DFT results

With r2SCAN+rVV10, we obtain for PaTe (Pm-3m) a conventional cell volume of 53.28 Å³ and a number of formula units Z of 1.

With PET-OMAD-S+D3(BJ) (machine-learned potential), we obtain for β-Sb2Te3 (C2/m) a conventional cell volume of 567.1 Å³, a number of atoms in the cell of 20 and a volume per atom of 28.36 Å³.

Calculations on Pb4Zn2S3Se3 (C2/m) with r²SCAN yield a conventional cell volume of 635.8 Å³, a number of atoms in the cell of 24 and a volume per atom of 26.49 Å³.

Calculations on Zn4Sn2SiGeN8 (P1) with PBE+D3(BJ) yield a conventional cell volume (16 atoms) of 197.1 Å³.

With r²SCAN, we obtain for CuZn3 (Pmm2) a conventional cell volume of 52.64 Å³, a number of formula units Z of 1 and a volume per atom of 13.16 Å³.

With GGA-PBEsol, we obtain for AuAgIn (R3m) a conventional cell volume (hexagonal axes, 9 atoms) of 168.0 Å³.

With GGA-PBEsol, we obtain for L12 Cu3Au a conventional cell volume of 51.02 Å³ and a number of formula units Z of 1.

Calculations on BiCuHf2N4 (Cmcm) with GGA-PBEsol yield a conventional cell volume of 404.6 Å³ and a number of atoms in the cell of 32.

Calculations on TiWN3 (C2/c) with r²SCAN yield a conventional cell volume (40 atoms) of 438.4 Å³.

With PET-OMat-S (machine-learned potential), we obtain for tetragonal PbTiO3 (P4mm) (remark: doubtful: it relaxed to a cell whose proportions differ from the given one's by over 8%) a conventional cell volume of 70.18 Å³, a number of formula units Z of 1 and a volume per atom of 14.04 Å³.

Calculations on Mg3HgO4 (P3m1) with PBEsol+U yield a conventional cell volume (8 atoms) of 104.8 Å³ and a volume per atom of 13.10 Å³.

With PET-OMAD-S (machine-learned potential), we obtain for GaS2 (P1) a conventional cell volume of 130.3 Å³ and a number of formula units Z of 2.

With GGA-PBEsol, we obtain for bridgmanite (MgSiO3) a conventional cell volume (Z = 4) of 163.8 Å³.

Calculations on Mg2Zn3S5 (Imm2) with r²SCAN yield a conventional cell volume of 415.4 Å³ and a number of formula units Z of 2.

Calculations on Zr2Fe2Zn (Immm) with r²SCAN yield a conventional cell volume (10 atoms) of 165.4 Å³.

Calculations on CaCu2O4 (I4_1/a) with r²SCAN yield a conventional cell volume (28 atoms) of 305.8 Å³ and a volume per atom of 10.92 Å³.

Calculations on LiZrRuSb (F-43m) with r²SCAN yield a conventional cell volume of 264.8 Å³, a number of atoms in the cell of 16 and a volume per atom of 16.55 Å³.

Calculations on Ba8IrIn2 (C2/m) with r²SCAN yield a conventional cell volume of 941.6 Å³ and a number of formula units Z of 2.

Calculations on rocksalt HfN (Fm-3m) with GGA-PBE yield a conventional cell volume of 93.22 Å³ and a number of formula units Z of 4.

Calculations on rocksalt PbTe (Fm-3m) with rVV10 yield a conventional cell volume (8 atoms) of 288.6 Å³.

With HSEsol, we obtain for Nb4AlGeC2 (P-6m2) a conventional cell volume (Z = 1) of 112.2 Å³.

Calculations on K4NaAlS4 (I222) with HSE yield a conventional cell volume (20 atoms) of 568.8 Å³.

Calculations on TiV2WN4 (P3m1) with PET-OMAD-S (machine-learned potential) yield a conventional cell volume of 72.75 Å³ and a number of formula units Z of 1.

Calculations on Ga4P3N (P6_3mc) with PET-MAD-S 1.6 (machine-learned potential) yield a conventional cell volume of 283.2 Å³, a number of atoms in the cell of 16 and a volume per atom of 17.70 Å³.